Computed values

At the r2SCAN level, Ni3Ge2 (Cmcm) shows a hull distance of 44 meV atom⁻¹, an E_coh of 4.57 eV atom⁻¹, an electronic DOS g(EF) of 0.39 per eV per atom, a bare Sommerfeld coefficient of 4.65 mJ/(mol K²) and a ρ of 8.35 g/cm^3.

According to PET-OMat, harmonic, on a structure that the potential relaxed and DFT didn't, NdNi2SbO6 (Pnma) has a MLIP ratio of the top to the bottom of the first phonon gap (1 if gapless) of 1.01, a zero-point energy from a machine-learned potential of 62.5 meV atom⁻¹ and a vibrational entropy at 298 K from a machine-learning potential of 197 J/(mol K).

At the r2SCAN level, InBiO2 (P6_3/mmc) shows a hull distance of 67 meV atom⁻¹, an E_coh of 3.95 eV atom⁻¹, an electronic DOS g(EF) of 0.13 per eV per atom, a bare Sommerfeld coefficient of 1.24 mJ/(mol K²), a ρ of 8.81 g/cm^3 and a ΔHf (incl. SOC) of -1.320 eV atom⁻¹.

According to r2SCAN, NiTaHfP (P2_1/m) has a hull distance of 43 meV atom⁻¹, an E_coh of 6.48 eV atom⁻¹, an electronic DOS g(EF) of 0.63 per eV per atom, a bare Sommerfeld coefficient of 5.92 mJ/(mol K²), a ρ of 12.35 g/cm^3 and a ΔHf (incl. SOC) of -0.890 eV atom⁻¹.